Experimentally, SnS2 (CdI2 type, P-3m1) has a smallest direct gap of 2.88 eV (single crystal, forbidden direct transitions, optical absorption). Calculations on SnS2 [I-42d] with HSEsol yield a theoretical lowest direct band-gap energy E_dir of 2.608 eV.
With DFT-r2SCAN, we obtain for tetragonal HgK2F2 [P4/nmm, no. 129] a ρ of 4.75 g/cm³, an E_compound − E_competing phases of 52 meV per atom and an atomization energy per atom of 3.08 eV atom⁻¹.
With DFT-r2SCAN, we obtain for low albite (AlNaSi3O8) a magnetic moment per atom of 0.00 μB per atom.
Calculations on trigonal Sc2Sb3Te3Br9 [P31m, no. 157] with r2SCAN+rVV10 yield a ρ of 4.66 g/cm³, an E_compound − E_competing phases of 29 meV per atom and an atomization energy per atom of 3.31 eV atom⁻¹.
With PBE, we obtain for a Σ5(310) Cu boundary containing Zr solute a W_sep of 3.25 J/m², a grain-boundary segregation energy E_seg of -1.63 eV per solute, a ΔE_seg of the most weakly bound solute of -1.63 eV and a GB expansion of 1.13 Å.
Calculations on Ge5Te4Se [R3m] with r2SCAN+D4 yield a ρ of 5.86 g/cm³.
With DFT-r2SCAN, we obtain for trigonal W2Ta [P-3m1, no. 164] an electrical resistivity at 300 K of 4.3 μΩ·cm.
With MACE-MPA-0 (machine-learned potential), we obtain for tetragonal ordered Sc0.25Ga0.25Al0.5N [P-42m, no. 111] a polycrystalline shear modulus in the Voigt-Reuss-Hill approximation of 84.43 GPa, a Young's modulus E in the Hill approximation of 218.0 GPa, a C11 of 230.0 GPa, a C12 of 142.2 GPa, a C13 of 140.6 GPa and a C33 of 260.9 GPa.
Calculations on trigonal BiSrRbO3 [P-3m1, no. 164] with DFT-r2SCAN yield an average volume per atom of 20.2 Å^3/atom.
Calculations on Li2Ge4Sb3 [R-3m] with DFT-PBEsol yield a formation enthalpy of -0.01 eV atom⁻¹.
With r2SCAN+rVV10, we obtain for Pb4Ta2TeSe3 [R3m] a transport spin polarization (negative if minority spins dominate) of 6 %, a Fermi velocity (RMS average) of 6.00 10⁵ m/s, a smallest principal plasma frequency of 1.18 eV, a resistivity–MFP product of 18.5 10⁻¹⁶ Ω m², a ρλ along the best axis of 12.9 10⁻¹⁶ Ω m² and a resistivity–mean free path product along the least favorable axis of 132.2 10⁻¹⁶ Ω m².
With r2SCAN+rVV10, we obtain for Li2Mg4NiMnO8 [C2/m] a magnetic moment per atom of 0.31 μB per atom.